TaCo₂Al₅ (I4/mmm) / DFT-r2SCAN / calculated band gap Eg 0.00 eV
Ag₂Mo₃O₁₀ (C2/m) / DFT-HSE06 / calculated band gap Eg 0.86 eV
MgSn₂Se₃ (C2/m), ordered, space group C2/m / CAM-B3LYP / calculated band gap Eg 3.07 eV
Li₈SnPbO₈ (Amm2), cell parameters taken from Li₈SnGeO₈ / DFT-HSE06 / calculated band gap Eg 3.68 eV